Simulation summary

HSE06 hybrid DFT gives MoSiN4 (space group R3m, No. 160) a complexity factor of the holes in HSE06 of 4.5, a hole mass in HSE06, in the lightest direction of 0.46 mₑ, a hole mass in HSE06, in the heaviest direction of 48.66 mₑ, a least vertical distance from the holes' band to the next, near its edge, in HSE06 of 1.46 eV, an assured complexity factor of the holes in HSE06 of 4.5 and an assured density-of-states mass of the holes in HSE06 of 1.85 mₑ. HSE06 hybrid DFT gives Pb2ZrTiO6 (space group I4mm, No. 107) a complexity factor of the holes in HSE06 of 2.2, a hole mass in HSE06, in the lightest direction of 0.46 mₑ, a hole mass in HSE06, in the heaviest direction of 1.00 mₑ, a least vertical distance from the holes' band to the next, near its edge, in HSE06 of 0.70 eV, an assured complexity factor of the holes in HSE06 of 2.2 and an assured density-of-states mass of the holes in HSE06 of 0.96 mₑ.